Na2Cd3(P2O7)2 [P-1] was studied in r²SCAN, where its E_g (r2SCAN, no SOC) equals 3.95 eV.